Computed values

| formula | space group | functional | remark | result |
|---|---|---|---|---|
| Sr2Pt3Al9 | Cmcm | r²SCAN | - | ε_2^inter(0.5 eV) 25; ε_2^inter(0.75 eV) 18; ε_2^inter(1 eV) 6.6; ε_2^inter(1.25 eV) 5.7; ε_2^inter(1.5 eV) 13; ε_2^inter(2 eV) 24 |
| Fe1 Mn2 Zr3 | P4/mmm | r²SCAN | - | calculated band gap 0.00 eV |
| interface between Pt2Ga3 and AlGaN2 (000-1) | - | r2SCAN with HSE06 band edges | this method failed its lab check | electron barrier height 1.91 eV; hole barrier height 2.28 eV |
| LaGa2Al3 | C2/m | r²SCAN | - | single-crystal elastic constant C46 21.4 GPa |
| Co1 Pt4 Zn1 | P4/mmm | HSE06 | - | calculated band gap 0.00 eV |
| NbV3O8 | Cm | r2SCAN+U | - | highest phonon frequency ω_max 934 cm-1; highest zone-centre LO frequency 931 cm-1; centroid of the phonon DOS 392 cm-1; equivalent Debye temperature for the first phonon frequency moment 752 K; largest gap in the phonon spectrum 67 cm-1; zero-point energy (ZPE) 72.9 meV per atom |
| Mn3Fe4V6O24 | P-1 | r2SCAN+U | - | single-crystal elastic constant C24 -2.8 GPa; single-crystal elastic constant C25 -6.1 GPa; single-crystal elastic constant C26 0.0 GPa; single-crystal elastic constant C34 -2.1 GPa; single-crystal elastic constant C35 -5.6 GPa; single-crystal elastic constant C36 -1.7 GPa |
| Cu2 Ru1 Y4 Zn1 | R-3m | r²SCAN | - | single-crystal elastic constant C11 128 GPa; single-crystal elastic constant C12 60.6 GPa; single-crystal elastic constant C13 53.2 GPa; single-crystal elastic constant C33 138 GPa; single-crystal elastic constant C44 34.2 GPa; single-crystal elastic constant C14 -1.0 GPa |